Calculated properties

Q: What does hybrid DFT (HSE06) give for a substitutional S impurity at the P site in InP (remark: shallow levels aren't counted)?
A: The only stable charge is 1 e.